DFT results

- Mg3V2O8 [R-3m, no. 166]: r²SCAN energy above hull 19 meV/atom, cohesive energy 5.68 eV/atom, density 3.53 g/cm³ [measured: Mg3V2O8 (orthorhombic, Cmce): density 3.473 g/cm³ (calculated from unit cell, X-ray)]
- ordered Ga0.5Al0.5F3 [Imma, no. 74]: DD-r2SCANH with spin-orbit coupling computed band gap 14.06 eV
- Ni3PtAl4 [P4/mmm]: r²SCAN electrons per atom (filled shells, Ni 3d) 9.0, band centre from the Fermi level (filled shells, Ni 3d) -2.40 eV, electrons per atom (filled shells, Pt 5d) 9.1, band centre from the Fermi level (filled shells, Pt 5d) -4.55 eV, electrons per atom (filled shells, Al 3p) 2.4, band centre from the Fermi level (filled shells, Al 3p) -4.78 eV
- Ba3CrZr2O9 [C2/m, no. 12]: r2SCAN+U electron mass (along b) 0.72 m_e, electron mass (at 20° from [101]) 1.1 m_e
- Ag2GeBr4 [Fdd2, no. 43]: HSE06 computed least direct gap 3.17 eV, computed band gap with spin-orbit coupling 2.92 eV
- Ca4MgZnGa2 [R-3m]: r²SCAN wavelength (dip in reflectance) 610 nm, reflectance (dip in reflectance) 51 %
- amorphous Zr0.51Pb0.49O1.51: r2SCAN+rVV10 (remark: a learned potential made the glass; this method failed its lab check; its conductivities tend to be low) Allen-Feldman thermal conductivity (100 K) 0.262 W/(m K), Allen-Feldman thermal conductivity (150 K) 0.363 W/(m K), Allen-Feldman thermal conductivity (200 K) 0.436 W/(m K), Allen-Feldman thermal conductivity (250 K) 0.487 W/(m K), Allen-Feldman thermal conductivity (400 K) 0.564 W/(m K), Allen-Feldman thermal conductivity (500 K) 0.587 W/(m K)
- Ba4Bi3O11 [Amm2, no. 38]: r²SCAN volume 18.3 Å³ per atom
- a-Al2O3 with a Bi3W overlayer: r²SCAN (remark: a learned potential made the glass) work function of the parted electrode 4.016 eV, unrelaxed work of separation 0.186 J/m²
- Be3Sc2Th3O12 [Ia-3d, no. 230]: r²SCAN bulk modulus 183 GPa
- ZnMn3O4 [Pmm2]: r2SCAN+U gain of a spin spiral over the lowest collinear order 2.8 meV per magnetic atom, twist of the spin spiral 328 ° per nm, period of the spin spiral 11 Å, angle from collinear of the spiral's nearest spins that turn 73 °
- SrNi2Zn2 [Fddd]: r²SCAN states at the Fermi level 0.44 per eV per atom